Computed values

According to r2SCAN meta-GGA, stannite-type SnMgCu2S4 has an elastic stiffness constant C11 of 92.5 GPa, an elastic stiffness constant C12 of 63.9 GPa, an elastic stiffness constant C13 of 59.8 GPa, an elastic stiffness constant C33 of 92.4 GPa, an elastic stiffness constant C44 of 35.9 GPa and an elastic stiffness constant C66 of 41.5 GPa.